## CaMn2Bi2 [P21/m], at 300 K
r2SCAN results
lattice thermal conductivity along the a axis within a single 100 nm grain: 0.81 W/(m K)
intragranular κ_lat along the b axis (grain size 100 nm): 1.1 W/(m K)
c-axis κph within one 100 nm crystallite: 0.83 W/(m K)

## AlSiSe₃ [P3̄1m, No. 162], at a temperature of 300 K
r2SCAN+rVV10 results
lattice thermal conductivity along the a axis within a single 100 nm grain: 6.8 W/(m K)
intragranular κ_lat along the b axis (grain size 100 nm): 6.8 W/(m K)
c-axis κph within one 100 nm crystallite: 0.78 W/(m K)

## Ga₂Te₂S [Cc, No. 9], at a temperature of 300 K
r2SCAN+rVV10 results
lattice thermal conductivity along the a axis within a single 100 nm grain: 2.2 W/(m K)
intragranular κ_lat along the b axis (grain size 100 nm): 2.1 W/(m K)
c-axis κph within one 100 nm crystallite: 2.7 W/(m K)

## K₂B₂S₇ [C2/c, No. 15], at a temperature of 300 K
r2SCAN results
lattice thermal conductivity along the a axis within a single 100 nm grain: 1.1 W/(m K)
intragranular κ_lat along the b axis (grain size 100 nm): 0.59 W/(m K)
c-axis κph within one 100 nm crystallite: 0.78 W/(m K)

## CaBi2O4 [C2/m], at 600 K
r2SCAN+rVV10 results
lattice thermal conductivity along the a axis within a single 100 nm grain: 1.1 W/(m K)
intragranular κ_lat along the b axis (grain size 100 nm): 3.0 W/(m K)
c-axis κph within one 100 nm crystallite: 1.5 W/(m K)

## BaMg₂Si₂O₇ [C2/c, No. 15], at a temperature of 300 K
r2SCAN results
lattice thermal conductivity along the a axis within a single 100 nm grain: 1.1 W/(m K)
intragranular κ_lat along the b axis (grain size 100 nm): 1.7 W/(m K)
c-axis κph within one 100 nm crystallite: 1.5 W/(m K)

## Co₂O(PO₄) [C2/c, No. 15], at a temperature of 600 K
r2SCAN+U results
lattice thermal conductivity along the a axis within a single 100 nm grain: 3.5 W/(m K)
intragranular κ_lat along the b axis (grain size 100 nm): 3.2 W/(m K)
c-axis κph within one 100 nm crystallite: 2.8 W/(m K)